{"compound": "KBi2CuS4", "space_group": "Cmc21", "system": "S vacancy, site 4a at 0 0.43 0.01", "method": "r2SCAN with HSE06 band edges", "remark": "further charges may be stable", "(2+/0) charge transition level above the VBM [eV]": 1.09, "(2+/0) charge transition level below the CBM [eV]": 0.41}
{"compound": "Zr2TiAuC", "space_group": "P4/mmm", "method": "r2SCAN", "absorption cross section per unit volume of a small sphere in water from 400 to 700 nm [μm²/μm³]": 13, "absorption cross section per unit volume of a small sphere in water from 700 to 1350 nm [μm²/μm³]": 4.3}
{"compound": "CrAm2SbO7", "space_group": "Imma", "method": "r2SCAN+U", "Cr-site Vzz [×10²¹ V/m²]": -2.75, "(Vxx − Vyy)/Vzz at the Cr site": 0.85, "unsigned quadrupole coupling constant (QCC) of Cr [MHz]": 9.98, "max. NQR freq. (Cr) [MHz]": 5.56, "Sb-site Vzz [×10²¹ V/m²]": 11.9, "(Vxx − Vyy)/Vzz at the Sb site": 0.30}
{"compound": "PtBa2H6", "space_group": "Cmce", "method": "r2SCAN with spin–orbit coupling", "magnitude of the valence-band spin splitting [meV]": 0.00, "coefficient α of the SOC-induced valence-band spin splitting [eV Å]": 0.00, "SOC-induced conduction-band spin splitting [meV]": 0.00, "spin-splitting strength α in the conduction band [eV Å]": 0.00}